YZrB4 in P6/mmm, (11-20) surface, 4.8 Å film by SG4 (remark: doubtful: it includes the strain energy of another functional's geometry) -> surface energy per unit area 3.10 J m⁻²
Cd2Ge2As3N in C2, (10-1)-oriented surface by DFT (r2SCAN) -> surface energy per unit area 0.63 J m⁻²
TiF4 in P1, (100) surface by r2SCAN+U+rVV10 -> surface energy per unit area 0.28 J m⁻²
Tb3Si2S8I in C2/c, (20-1) surface, ending in S over S and S by DFT (r2SCAN) -> surface energy per unit area 0.34 J m⁻²
AlFe3Sc2 in P63/mmc, (11-20)-oriented surface by DFT (r2SCAN) -> surface energy per unit area 1.95 J m⁻²
Be2MgN2 in P-3m1, (0001)-oriented surface by r2SCAN+rVV10 -> surface energy per unit area 1.67 J m⁻²
Mo3Zn2O8 in P63mc, (10-13)-oriented surface by DFT (r2SCAN) (remark: may be polar) -> surface energy per unit area 1.31 J m⁻²
Y2TeS in R3m, (01-15)-oriented surface by DFT (r2SCAN) -> surface energy per unit area 0.77 J m⁻²
MnGe2O6 in P42/mnm, (110)-oriented surface by DFT (r2SCAN) -> surface energy per unit area 1.14 J m⁻²
Cu4NiPt4 in I4/mmm, (001)-oriented surface, film 3.7 angstroms in thickness by DFT (PBEsol) -> surface energy per unit area 2.14 J m⁻²
InKSe2 in I-42d, (102)-oriented surface by r2SCAN+rVV10 -> surface energy per unit area 0.46 J m⁻²
YCa2SrS4 in P2/m, (001)-oriented surface, terminated by half a plane of SrCa, with 2 S beneath by DFT (r2SCAN) -> surface energy per unit area 1.02 J m⁻²
K3BiO4 in P2/c, (010) surface by DFT (r2SCAN) -> surface energy per unit area 0.38 J m⁻²
Cu3AsTe4 in P-43m, (331) surface by r2SCAN+rVV10 -> surface energy per unit area 0.46 J m⁻²
Pt5Co in P-62m, (10-10)-oriented surface, film 4.1 angstroms in thickness by PET-OMat-S (machine-learned potential) -> surface energy per unit area 2.02 J m⁻²
C20H24N2O14Rb2 in P-1, (1-11) surface, ending in H (out of HO2) over half a plane of H, HO, HO, 2 O (out of HO2) and H by r2SCAN+rVV10 -> surface energy per unit area 0.29 J m⁻²
orthorhombic tellurium(VI) fluoride, (011)-oriented surface by r2SCAN+rVV10 -> surface energy per unit area 0.12 J m⁻²
Pb3Te4 in R-3m, (11-23)-oriented surface by r2SCAN+rVV10 -> surface energy per unit area 0.29 J m⁻²
Bi4Ga4CdS in R3m, (010)-oriented surface, film 8.9 angstroms in thickness by DFT (PBEsol) -> surface energy per unit area 0.35 J m⁻²
CrScY2S6 in P21/c, (010)-oriented surface, S-terminated, with S and Y beneath by DFT (r2SCAN) -> surface energy per unit area 0.88 J m⁻²
BaB2S4 in R-3c, (10-14) surface, ending in S over Ba by r2SCAN+rVV10 -> surface energy per unit area 0.43 J m⁻²
AcCsS2 in R-3m, (11-20)-oriented surface, film 4.4 angstroms in thickness by DFT (r2SCAN) -> surface energy per unit area 0.50 J m⁻²
Ga3Al2PSb4 in R3m, (11-20) surface, 6.4 Å film by hybrid DFT (HSE06) (remark: doubtful: it includes the strain energy of another functional's geometry) -> surface energy per unit area 0.58 J m⁻²
Ga2CoIr in P4/mmm, (110)-oriented surface, film 6.3 angstroms in thickness by HISS (remark: doubtful: it includes the strain energy of another functional's geometry) -> surface energy per unit area 1.08 J m⁻²
Cs4SiTe4 in P-43n, (100)-oriented surface by DFT (r2SCAN) -> surface energy per unit area 0.17 J m⁻²
CsCl-type caesium iodide, (100)-oriented surface, terminated by half a plane of Cs, with I beneath by r2SCAN+rVV10 -> surface energy per unit area 0.32 J m⁻²
Mn2VTa in Fm-3m, (331)-oriented surface, nonmagnetic calculation by DFT (r2SCAN) -> surface energy per unit area 3.59 J m⁻²
In2SiTe in I-42d, (101) surface by r2SCAN+rVV10 (remark: may be polar) -> surface energy per unit area 0.74 J m⁻²
IrGe2 in Fm-3m, (111) surface by DFT (r2SCAN) -> surface energy per unit area 0.84 J m⁻²
Pb5SSe2Te2 in C2/m, (010) surface, 8.8 Å film by DFT (r2SCAN) -> surface energy per unit area 0.27 J m⁻²
WSc4Lu2N8 in Cm, (010)-oriented surface by DFT (r2SCAN) -> surface energy per unit area 2.36 J m⁻²
Al3Pt6TiSc2 in I4/mmm, (101)-oriented surface by DFT (r2SCAN) -> surface energy per unit area 1.42 J m⁻²